Calculated properties

According to r2SCAN and r2SCAN+rVV10, Ba₃AlS₄Cl in No. 62 has a highest polar longitudinal frequency of 524 cm-1. At the DFT (r2SCAN) level, K3B6O10Br in R3m shows a highest polar longitudinal frequency of 1436 cm-1. According to DFT (r2SCAN), LiSr₂(CN₂)I₃ in No. 227 has a highest polar longitudinal frequency of 2041 cm-1. At the DFT (r2SCAN) level, Sr₂SiO₃Cl₂ in No. 87 shows a highest polar longitudinal frequency of 1063 cm-1. According to DFT (r2SCAN), MgIn2HfO6 in R3 has a highest polar longitudinal frequency of 683 cm-1. At the r2SCAN and r2SCAN+rVV10 level, Sm₃Au₃Sb₄ in No. 220 shows a highest polar longitudinal frequency of 163 cm-1. At the PBEsol+U level, Ca₂HfRuO₆ in No. 14 shows a highest polar longitudinal frequency of 728 cm-1. At the r2SCAN and HSE06 level, NiAlCr4S8 in F-43m shows a highest polar longitudinal frequency of 445 cm-1. At the r2SCAN and r2SCAN+rVV10 level, BiInS3 in Ama2 shows a highest polar longitudinal frequency of 299 cm-1. According to DFT (r2SCAN), TiMnRuSb in No. 216 has a highest polar longitudinal frequency of 336 cm-1. According to DFT (r2SCAN), Na₃IrH₆ in No. 62 has a highest polar longitudinal frequency of 2142 cm-1. According to DFT (r2SCAN), Ca3(BO3)As in P63/mmc has a highest polar longitudinal frequency of 1342 cm-1. At the r2SCAN and HSE06 level, cubanite (CuFe₂S₃) in No. 62 shows a highest polar longitudinal frequency of 407 cm-1. At the DFT (r2SCAN) level, Zr3O3N2 in Cm shows a highest polar longitudinal frequency of 849 cm-1. According to DFT (r2SCAN), Na₂SO₃ in No. 147 has a highest polar longitudinal frequency of 1040 cm-1. At the DFT (r2SCAN) level, Ba₂MoO₃F₄ in No. 9 shows a highest polar longitudinal frequency of 952 cm-1. At the r2SCAN and r2SCAN+rVV10 level, MgCd₄Se₅ in No. 160 shows a highest polar longitudinal frequency of 318 cm-1. According to DFT (r2SCAN), Y2HfS5 in Pnma has a highest polar longitudinal frequency of 367 cm-1. According to DFT (r2SCAN), BaGeSi₃O₉ in No. 188 has a highest polar longitudinal frequency of 1118 cm-1. According to DFT (r2SCAN), Mg3TeO6 in R-3 has a highest polar longitudinal frequency of 802 cm-1. At the DFT (r2SCAN) level, Y₃BO₆ in No. 36 shows a highest polar longitudinal frequency of 929 cm-1. At the DFT (r2SCAN) level, Sn₅O(PO₄)₆ in No. 148 shows a highest polar longitudinal frequency of 1245 cm-1. At the r2SCAN+U and HSE06 level, Fe₂BP₃O₁₂ in No. 176 shows a highest polar longitudinal frequency of 1464 cm-1. At the r2SCAN+U and HSE06 level, Fe₄O₃F₅ in No. 63 shows a highest polar longitudinal frequency of 766 cm-1.